- Ag2SnTe2Se (#36): DFT (r2SCAN) electron-phonon coupling λ with 0.1 holes per atom in r2SCAN 0.38, logarithmic mean energy of the phonons that couple with 0.1 holes per atom in r2SCAN 4.4 meV, superconducting temperature by anisotropic theory with 0.1 holes per atom in r2SCAN 0.1 K, superconducting temperature with 0.1 holes per atom in r2SCAN 0.1 K